First-principles data

Formula	Space group	Theory	Result
In4Sb3As	Amm2	MACE-MPA-0 (machine-learned potential)	cell volume 552.5 Å³; number of formula units Z 2
SnSe	F-43m	TM	volume of the unit cell (8 atoms) 296.5 Å³
Ag4 Al3 In1 Te8	No. 5	r²SCAN	volume of the conventional unit cell (32 atoms) 1008 Å³
CuGaTeSe	Pmm2	r²SCAN	volume of the unit cell 98.04 Å³; number of atoms in the cell 4
beta-NaN3	-	HSEsol	volume of the conventional unit cell (hexagonal axes) 172.3 Å³; number of atoms in the cell 12
C1 Ge2	No. 156	MACE-MPA-0 (machine-learned potential)	cell volume 182.6 Å³; number of formula units Z 4
HfSnS4	C2/m	PBE+D3(BJ)	unit cell volume (12 atoms) 267.8 Å³
Gd1 Si1	No. 62	BLYP	unit cell volume (8 atoms) 187.4 Å³
Ru1 Si1 Zr1	No. 189	GGA-PBEsol	volume of the conventional unit cell 140.3 Å³; number of atoms in the cell 9; volume per atom 15.59 Å³
Al2 Ga1 Li1 N2 O2	No. 4	HSE	unit-cell volume 335.4 Å³; number of atoms in the cell 32; volume per atom 10.48 Å³
Bi1 Rb1 Sr1	No. 44	PET-MAD-S 1.6 (machine-learned potential)	conventional cell volume 519.4 Å³; number of formula units Z 4
Cu2 Se1 Te2 Ti1	No. 36	r²SCAN	volume of the conventional unit cell 523.0 Å³; number of formula units Z 4